When hexagonal Hf3Nb2Al3 (No. 193) is calculated with MACE-MPA-0 (machine-learned potential), the volume of the conventional unit cell is 300.4 Å³ and the number of formula units Z is 2. We ran DFT-r2SCAN on monoclinic Sn3SeTe2 (No. 12) and found that its cell volume V is 734.0 Å³ and its number of atoms in the cell is 24. We ran DFT-PBE on hexagonal CoRu3 (No. 187) (remark: doubtful) and found that its conventional cell volume is 52.24 Å³, its number of formula units Z is 1 and its volume per atom is 13.06 Å³. When tetragonal Rb2KTeH (No. 123) is calculated with SG4, the cell volume is 164.9 Å³, the number of atoms in the cell is 5 and the volume per atom is 32.99 Å³. We ran DFT-r2SCAN on monoclinic Mn3Ge5Br16 (No. 12) and found that its cell volume V (Z = 2) is 1435 Å³ and its volume per atom is 29.89 Å³. We ran r2SCAN+rVV10 on FeC7Br2 (P2/m) and found that its volume of the unit cell is 370.2 Å³ and its number of atoms in the cell is 20. When monoclinic Nb2Co3B2 (No. 12) is calculated with DFT-r2SCAN, the unit cell volume (Z = 2) is 152.5 Å³. We ran DFT-HSE06 on rhombohedral Ba3SiO (No. 167) and found that its unit cell volume (hexagonal axes) is 921.3 Å³, its number of atoms in the cell is 30 and its volume per atom is 30.71 Å³. When monoclinic NbVO5 (No. 11) is calculated with HSE06+D3, the cell volume V (Z = 2) is 172.4 Å³. When trigonal CoIr2Al3 (No. 164) is calculated with PET-OMAD-S (machine-learned potential), the unit cell volume (6 atoms) is 76.60 Å³. We ran PET-MAD-S 1.6 (machine-learned potential) on Cu3Au-type ScPt3 and found that its unit cell volume (4 atoms) is 63.10 Å³ and its volume per atom is 15.77 Å³. When V3Ni9Cu3Zn (P21/m) is calculated with DFT-r2SCAN, the unit cell volume (Z = 2) is 355.2 Å³. We ran r2SCAN+rVV10 on L21 Fe2TaGa and found that its unit-cell volume (Z = 4) is 199.7 Å³. When orthorhombic Gd2FeB6 (No. 51) is calculated with DFT-PBE, the volume of the unit cell is 190.1 Å³, the number of atoms in the cell is 18 and the volume per atom is 10.56 Å³. We ran r2SCAN+U on monoclinic MnScTiO5 (No. 9) and found that its conventional cell volume is 355.8 Å³ and its number of formula units Z is 4. When tetragonal BaMg3Rh2 (No. 129) is calculated with DFT-r2SCAN, the cell volume (12 atoms) is 309.7 Å³.